double perovskite NaHoNiWO₆ / r2SCAN+U / compression modulus 152 GPa
rhombohedral BaNi₂V₂O₈ (R-3, No. 148) / r2SCAN+U / compression modulus 76 GPa